r²SCAN run on VAl10 [Fd-3m] finished: cell volume = 2948 Å³, number of atoms in the cell = 176
PET-OMat-S (machine-learned potential) run on Mg3CdS4 [P-43m] finished: unit-cell volume = 190.6 Å³, number of formula units Z = 1
PET-OMAD-S (machine-learned potential) run on Ta4Mo2ZnGa3 [Amm2] finished: conventional cell volume (Z = 2) = 312.3 Å³
r²SCAN run on GeIrO3 [P-3m1] finished: cell volume (10 atoms) = 119.8 Å³, volume per atom = 11.98 Å³
rVV10 run on gray As [R-3m] finished: cell volume V (hexagonal axes, 6 atoms) = 143.0 Å³
r2SCAN+rVV10 run on scheelite-type AgTcO4 [I41/a] finished: unit-cell volume (Z = 4) = 314.9 Å³
r2SCAN+U run on TlMgUCl6 [P-31c] finished: cell volume (18 atoms) = 569.0 Å³
GGA-PBEsol run on ZrZn [Pm-3m] finished: cell volume V = 35.69 Å³, number of atoms in the cell = 2
rev-vdW-DF2 run on W [Im-3m] finished: unit cell volume (2 atoms) = 31.82 Å³
r2SCAN+rVV10 run on Cs3TbY2S6 [C2/m] finished: volume of the conventional unit cell = 689.0 Å³, number of formula units Z = 2
HSE run on ScPd2Sb [Fm-3m] finished: unit cell volume = 282.4 Å³, number of formula units Z = 4
r2SCAN+rVV10 run on Co8TiSe18 [R-3m] finished: volume of the conventional unit cell (hexagonal axes, Z = 3) = 1488 Å³, volume per atom = 18.37 Å³
HSE03 run on BaSn2 [Pnma] finished: unit cell volume = 887.8 Å³, number of atoms in the cell = 24
PET-MAD-S 1.6 (machine-learned potential) run on ZrTa5C6 [Cmmm] finished: volume of the unit cell = 273.6 Å³, number of atoms in the cell = 24
r2SCAN+rVV10 run on ilmenite-type CaSnO3 finished: volume of the unit cell (hexagonal axes, 30 atoms) = 397.4 Å³
r2SCAN+U run on Ra3VO5 [I4/mcm] finished: conventional cell volume (Z = 4) = 680.8 Å³, volume per atom = 18.91 Å³
r²SCAN run on CaPb2MgO6 [R3] finished: unit cell volume (hexagonal axes, 30 atoms) = 396.6 Å³, volume per atom = 13.22 Å³
r2SCAN+rVV10 run on CaGeSe2 [Pm] finished: conventional cell volume (Z = 1) = 100.2 Å³
r²SCAN run on BaHgZnSb2 [Pnma] finished: cell volume = 607.8 Å³, number of atoms in the cell = 20
r2SCAN+U run on InPu2Br6 [P-31m] finished: volume of the unit cell (Z = 1) = 352.3 Å³, volume per atom = 39.15 Å³
HSE run on Ga3In2N4Sb [Imm2] finished: cell volume V (20 atoms) = 339.0 Å³, volume per atom = 16.95 Å³
r²SCAN run on TiNbCN [P4mm] finished: unit cell volume = 83.63 Å³, number of formula units Z = 2
GGA-PBE run on GeSb2S4 [I-4m2] finished: unit cell volume = 328.5 Å³, number of formula units Z = 2
r²SCAN run on Tb4ZrAl15 [R-3m] finished: unit cell volume (hexagonal axes) = 1125 Å³, number of formula units Z = 3